Calculated properties

r2SCAN+SOC predicts that holes in the valence band of Sr3Ga3N5 (strontium gallium nitride) in P-1 has a Seebeck coefficient at 300 K (doping 1e+18 per cm³) of 602 μV/K, a Seebeck coefficient at 300 K (doping 1e+19 per cm³) of 405 μV/K, a Seebeck coefficient at 300 K (doping 1e+20 per cm³) of 218 μV/K and a Seebeck coefficient at 300 K (doping 1e+21 per cm³) of 65 μV/K.

HSE06+SOC predicts that holes in the valence band of MgCaSi2O6 in C2/c (remark: The holes are so heavy that they may hop rather than move in bands, which the calculation assumes) has a Seebeck coefficient at 300 K (doping 1e+18 per cm³) of 762 μV/K, a Seebeck coefficient at 300 K (doping 1e+19 per cm³) of 564 μV/K, a Seebeck coefficient at 300 K (doping 1e+20 per cm³) of 367 μV/K and a Seebeck coefficient at 300 K (doping 1e+21 per cm³) of 178 μV/K.

HSE06+SOC gives mobile electrons in NbCaO2N in Pmc21 a Seebeck coefficient at 300 K (doping 1e+18 per cm³) of -599 μV/K, a Seebeck coefficient at 300 K (doping 1e+19 per cm³) of -402 μV/K, a Seebeck coefficient at 300 K (doping 1e+20 per cm³) of -223 μV/K and a Seebeck coefficient at 300 K (doping 1e+21 per cm³) of -94 μV/K.

HSE06+SOC gives mobile electrons in neighborite (MgNaF3) a Seebeck coefficient at 300 K (doping 1e+18 per cm³) of -415 μV/K, a Seebeck coefficient at 300 K (doping 1e+19 per cm³) of -224 μV/K and a Seebeck coefficient at 300 K (doping 1e+20 per cm³) of -74 μV/K.

HSE06+SOC gives holes in Ca3MoO6 in R-3 (remark: The holes are so heavy that they may hop rather than move in bands, which the calculation assumes) a Seebeck coefficient at 300 K (doping 1e+18 per cm³) of 774 μV/K, a Seebeck coefficient at 300 K (doping 1e+19 per cm³) of 575 μV/K, a Seebeck coefficient at 300 K (doping 1e+20 per cm³) of 377 μV/K and a Seebeck coefficient at 300 K (doping 1e+21 per cm³) of 176 μV/K.

HSE06+SOC gives holes in the valence band of Ag3ScAs2O8 in C2/m (remark: The holes are so heavy that they may hop rather than move in bands, which the calculation assumes) a Seebeck coefficient at 300 K (doping 1e+18 per cm³) of 757 μV/K, a Seebeck coefficient at 300 K (doping 1e+19 per cm³) of 559 μV/K, a Seebeck coefficient at 300 K (doping 1e+20 per cm³) of 360 μV/K and a Seebeck coefficient at 300 K (doping 1e+21 per cm³) of 161 μV/K.

HSE06+SOC predicts that holes in WGe2 in Pnma has a Seebeck coefficient at 300 K (doping 1e+18 per cm³) of 4 μV/K, a Seebeck coefficient at 300 K (doping 1e+19 per cm³) of 5 μV/K and a Seebeck coefficient at 300 K (doping 1e+21 per cm³) of 20 μV/K.

r2SCAN+SOC gives holes in the valence band of CaSiF6 in Fm-3m (remark: The holes are so heavy that they may hop rather than move in bands, which the calculation assumes) a Seebeck coefficient at 300 K (doping 1e+18 per cm³) of 846 μV/K, a Seebeck coefficient at 300 K (doping 1e+19 per cm³) of 648 μV/K, a Seebeck coefficient at 300 K (doping 1e+20 per cm³) of 450 μV/K and a Seebeck coefficient at 300 K (doping 1e+21 per cm³) of 251 μV/K.

HSE06+SOC predicts that mobile electrons in CuBSeS in I212121 has a Seebeck coefficient at 300 K (doping 1e+18 per cm³) of -435 μV/K, a Seebeck coefficient at 300 K (doping 1e+19 per cm³) of -250 μV/K, a Seebeck coefficient at 300 K (doping 1e+20 per cm³) of -107 μV/K and a Seebeck coefficient at 300 K (doping 1e+21 per cm³) of -29 μV/K.

r2SCAN+SOC predicts that holes in the valence band of ZrBa2GeO6 in Fm-3m has a Seebeck coefficient at 300 K (doping 1e+18 per cm³) of 743 μV/K, a Seebeck coefficient at 300 K (doping 1e+19 per cm³) of 545 μV/K, a Seebeck coefficient at 300 K (doping 1e+20 per cm³) of 349 μV/K and a Seebeck coefficient at 300 K (doping 1e+21 per cm³) of 164 μV/K.

HSE06+SOC predicts that mobile electrons in GaTaO4 (gallium tantalum oxide) in Cmmm has a Seebeck coefficient at 300 K (doping 1e+18 per cm³) of -456 μV/K, a Seebeck coefficient at 300 K (doping 1e+19 per cm³) of -262 μV/K, a Seebeck coefficient at 300 K (doping 1e+20 per cm³) of -101 μV/K and a Seebeck coefficient at 300 K (doping 1e+21 per cm³) of -34 μV/K.

r2SCAN+SOC predicts that electrons in Nb2FePtSn2 in I-42d (remark: The undoped crystal's own electrons and holes change the coefficient by 10 μV/K or more up to 10¹⁸ per cm³ at 600 K and up to 10¹⁹ at 900 K, and the second set's often at heavier doping and lower temperature too. Those values hang on the gap, and on giving electrons and holes the same relaxation time. HSE06 gives these bands a gap of 1.08 eV) has a Seebeck coefficient at 300 K (doping 1e+18 per cm³) of -458 μV/K, a Seebeck coefficient at 300 K (doping 1e+19 per cm³) of -264 μV/K, a Seebeck coefficient at 300 K (doping 1e+20 per cm³) of -102 μV/K and a Seebeck coefficient at 300 K (doping 1e+21 per cm³) of -21 μV/K.

HSE06+SOC gives electrons in K2Cd2O3 in P21/c a Seebeck coefficient at 300 K (doping 1e+18 per cm³) of -334 μV/K, a Seebeck coefficient at 300 K (doping 1e+19 per cm³) of -152 μV/K and a Seebeck coefficient at 300 K (doping 1e+20 per cm³) of -42 μV/K.

r2SCAN+SOC gives holes in the valence band of MgLiPO4 in Pnma a Seebeck coefficient at 300 K (doping 1e+18 per cm³) of 649 μV/K, a Seebeck coefficient at 300 K (doping 1e+19 per cm³) of 451 μV/K, a Seebeck coefficient at 300 K (doping 1e+20 per cm³) of 259 μV/K and a Seebeck coefficient at 300 K (doping 1e+21 per cm³) of 109 μV/K.

r2SCAN+SOC gives holes in Ti7Sn3O20 in Cmmm a Seebeck coefficient at 300 K (doping 1e+18 per cm³) of 563 μV/K, a Seebeck coefficient at 300 K (doping 1e+19 per cm³) of 366 μV/K, a Seebeck coefficient at 300 K (doping 1e+20 per cm³) of 178 μV/K and a Seebeck coefficient at 300 K (doping 1e+21 per cm³) of 57 μV/K.

r2SCAN+SOC predicts that holes in the valence band of stannite SnMgCu2Se4 (remark: The undoped crystal's own electrons and holes change the coefficient by 10 μV/K or more up to 10¹⁸ per cm³ at 300 K, up to 10¹⁹ at 600 K and up to 10²⁰ at 900 K, and the second set's often at heavier doping and lower temperature too. Those values, of which some even have their sign reversed, hang on the gap, and on giving electrons and holes the same relaxation time. r2SCAN usually makes a gap too narrow. HSE06 gives these bands a gap of 0.91 eV) has a Seebeck coefficient at 300 K (doping 1e+18 per cm³) of 453 μV/K, a Seebeck coefficient at 300 K (doping 1e+19 per cm³) of 354 μV/K, a Seebeck coefficient at 300 K (doping 1e+20 per cm³) of 184 μV/K and a Seebeck coefficient at 300 K (doping 1e+21 per cm³) of 73 μV/K.